DFT results

Within Boltzmann equation in PET-MAD, on a structure that the potential relaxed and DFT didn't, Sr3PbSc2Ga2O10 in P1, No. 1 (temperature: 300) is found to have a ratio of coherences' conductivity κC to total lattice thermal conductivity at room temperature (Boltzmann equation, machine-learned force field) of 45.23 %, a relative weight of the four-phonon channel in the scattering of phonons that carry heat, from MLIP-based Boltzmann transport at room temperature of 10.7 %, a phonon mean free path at which the normalized cumulative κL reaches 0.5 (BTE with an MLFF, T = 300 K) of 1.9 nm, a MLIP lattice thermal conductivity in the a direction at room temperature from the phonon BTE of 1.52 W/m·K, a κ_lat along the b axis at room temperature from the phonon Boltzmann equation with a machine-learned potential of 1.55 W/m·K and a κL,c(300 K) from MLIP + phonon BTE of 1.52 W/m·K.
Within Boltzmann equation in PET-MAD, on a structure that the potential relaxed and DFT didn't, Zn2Al2SnAs4Se in I-4m2, No. 119 (temperature: 300) is found to have a ratio of coherences' conductivity κC to total lattice thermal conductivity at room temperature (Boltzmann equation, machine-learned force field) of 0.64 %, a relative weight of the four-phonon channel in the scattering of phonons that carry heat, from MLIP-based Boltzmann transport at room temperature of 13.1 %, a phonon mean free path at which the normalized cumulative κL reaches 0.5 (BTE with an MLFF, T = 300 K) of 147.1 nm, a MLIP lattice thermal conductivity in the a direction at room temperature from the phonon BTE of 17.79 W/m·K, a κ_lat along the b axis at room temperature from the phonon Boltzmann equation with a machine-learned potential of 17.79 W/m·K and a κL,c(300 K) from MLIP + phonon BTE of 10.42 W/m·K.